When substitutional silicon on the aluminum site in Al2CuRh3 (space group P4/mmm) (substitution level 1/8) is calculated with PBEsol, the substitutional energy is -0.06 eV.
When Se substituting for Sb (next to 3 Al and 1 Ga) in Ga6AlAs5Sb2 (space group P1) (1 in 6) is calculated with MS-PBEl (remark: doubtful: it includes the strain energy of another functional's geometry), the substitutional energy is -0.77 eV.
We ran LDA on substitutional bismuth on the zinc site in SnZnTl2Se4 (space group I-42m) (substitution level 1/4) (remark: doubtful: it includes the strain energy of another functional's geometry) and found that its substitutional energy is 1.75 eV.
We ran vdW-DF-C09 on substitutional tantalum on the zirconium site (8-fold site) in Rh3MnZr4 (space group P4/mmm) (substitution level 1/16) (remark: doubtful: it includes the strain energy of another functional's geometry) and found that its substitutional energy is 1.11 eV.
When Cs substituting for Ba (site 1 of 3) in Ba6Ga2O (space group P21/c) (1 in 24) is calculated with HSE06 (remark: doubtful: it includes the strain energy of another functional's geometry), the substitutional energy is 0.92 eV.
We ran HSE06 on substitutional lithium on the palladium site in Ga6PdBa (space group P4/mmm) (substitution level 1/4) and found that its substitutional energy is 1.72 eV.
We ran r2SCAN on substitutional cadmium on the scandium site in GaIn2Sc2N5 (space group Immm) (substitution level 1/6) and found that its substitutional energy is 6.31 eV.
When substitutional silicon on the antimony site (site 3 of 4) in Al5InAs2Sb4 (space group P3m1) (substitution level 1/12) is calculated with PET-OMAD-S+D3(BJ) (machine-learned potential), the substitutional energy is 0.87 eV.